Calculated properties

Ca2Pd4SnGeSi2 (space group P4mm), 2 + 2 superlattice / DFT-HSE06 / theoretical band gap 0.00 eV
NaTl2MnBr5 (space group Cmc21) / r²SCAN+U+rVV10 / Mn spin moment magnitude (with SOC) 4.58 μB
triclinic cupric tungstate / DFT-r2SCAN / root-mean-square displacement of Cu along one axis at 298 K 0.086 angstrom / root-mean-square displacement of W along one axis at 298 K 0.066 angstrom / root-mean-square displacement of O along one axis at 298 K 0.084 angstrom
InMgCa (space group I4/mmm, no. 139) / DFT (LDA) / DOS within ~0.4 eV of EF 0.619 states/eV per atom
CuCo2W (space group I4/mmm, no. 139) / MACE-MPA-0 (machine-learned potential) / E_f 0.07 eV per atom
CrLaSe3 (space group R-3, no. 148) / DFT-r2SCAN / highest spin moment of any atom 3.109 μB
calcium scandium oxide (space group P-6, no. 174) / DFT-HSE06 / theoretical direct gap Eg^dir 4.78 eV
1T-titanium disulphide / r²SCAN+D4 / energy of exfoliation 17.5 meV/Å^2 / non-dispersion part of the exfoliation energy 5.34 meV/Å^2
RuNb2MgSe6 (space group P-1, no. 2) / r²SCAN+rVV10 / cell volume per atom 20.8 Å³ per atom
strontium metaniobate (space group C2/m, no. 12), free holes / HSE06+SOC / Seebeck coefficient at 900 K and a carrier concentration of 1e+18 cm⁻³ 866 uV/K / Seebeck coefficient at 900 K and a carrier concentration of 1e+19 cm⁻³ 667 uV/K / Seebeck coefficient at 900 K and a carrier concentration of 1e+20 cm⁻³ 469 uV/K / Seebeck coefficient at 900 K and a carrier concentration of 1e+21 cm⁻³ 273 uV/K
ordered Cd0.5Zn0.5O (space group Pc, no. 7) / r²SCAN shifted to the HSE06 gap / theoretical E_onset − Eg 0.13 eV / direct absorption onset at α = 10 μm⁻¹ 2.73 eV / direct optical absorption coefficient α at λ = 589 nm 6.6 per μm / theoretical maximum power conversion efficiency of a 0.5 μm thick solar cell from direct absorption 29.3 %
Ti2Fe2Co2SnGe (space group P4mm) / DFT-r2SCAN / bulk elastic modulus 163 GPa